DFT results

[r²SCAN] BeZnSn2As4 in I-42m: electron Frohlich coupling = 0.085, electron polaron binding = 2.5 meV, electron polaron mass = 0.13 m_e, hole Frohlich coupling = 0.117, hole polaron binding = 3.4 meV, hole polaron mass = 0.29 m_e